{"compound": "Cu1 Ti1 Zn1", "space_group": "P-6m2", "method": "r²SCAN", "volume [Å³/atom]": 13.8}
{"compound": "F1 O4 Sb3", "space_group": "P21/c", "method": "r²SCAN", "net magnetic moment [μB/atom]": 0.00}
{"compound": "Cl4 In1 K2 Tl1", "space_group": "P2/m", "method": "r2SCAN+rVV10 shifted to the HSE06 gap", "onset of direct absorption at 1 per μm [eV]": 4.10, "computed onset above band gap [eV]": 0.18, "onset of direct absorption at 10 per μm [eV]": 4.35, "direct absorption at 589 nm [per μm]": 0.00, "efficiency of an ideal solar cell 0.5 μm thick by direct absorption [%]": 0.0}
{"compound": "B2 Mo0.5W0.5", "space_group": "Pm-3m", "method": "GGA-PBEsol", "lattice constant a [Å]": 3.141, "density [g/cm³]": 14.99, "mean distance to the nearest neighbour [Å]": 2.720}
{"compound": "Cs2 O4 Sb1 Tl1", "space_group": "I-4", "method": "r²SCAN", "r2SCAN gap without the coupling [eV]": 2.98}
{"compound": "Mo1 Nb2 O6", "space_group": "C2/m", "method": "r2SCAN+U", "bulk modulus [GPa]": 216}
{"compound": "ordered CdS0.4Te0.6", "space_group": "I-4m2", "method": "MACE-MPA-0 (machine-learned potential)", "lowest optical phonon at the zone centre (negative if imaginary) [cm⁻¹]": 27.92}
{"compound": "C2H16N2Na4O16P4Zn", "space_group": "P-1", "method": "r2SCAN+rVV10", "energy above hull [meV/atom]": 81, "cohesive energy [eV/atom]": 4.29, "density [g/cm³]": 2.46}